Simulation summary

MnNaO4Sb in Imma, No. 74 | r2SCAN+U | cell volume per atom 12.6 Å³ per atom